With r²SCAN, we obtain for BeAs$_{2}$ (P2$_{1}$/c, no. 14) a r2SCAN-calculated gap in the absence of spin-orbit effects of 1.01 eV.
Calculations on GaSe$_{2}$ (Pm, no. 6) with r²SCAN yield a r2SCAN-calculated gap in the absence of spin-orbit effects of 0.34 eV.
Calculations on C14H34N12O12S4 (P-1) with r²SCAN yield a r2SCAN-calculated gap in the absence of spin-orbit effects of 4.33 eV.
Calculations on Li$_{6}$NICl$_{2}$ (C2/m, no. 12) with r²SCAN yield a r2SCAN-calculated gap in the absence of spin-orbit effects of 3.08 eV.
With r²SCAN, we obtain for RbTl(SO$_{4}$)$_{2}$ (R32, no. 155) a r2SCAN-calculated gap in the absence of spin-orbit effects of 2.72 eV.
Calculations on CdSb$_{2}$S$_{3}$Br$_{2}$ (C2/m, no. 12) with r²SCAN yield a r2SCAN-calculated gap in the absence of spin-orbit effects of 1.71 eV.
Calculations on IrPSe (Pbca, no. 61) with r²SCAN yield a r2SCAN-calculated gap in the absence of spin-orbit effects of 1.74 eV.
Calculations on HfTiN$_{2}$Br$_{2}$ (Pmm2, no. 25) with r²SCAN yield a r2SCAN-calculated gap in the absence of spin-orbit effects of 1.31 eV.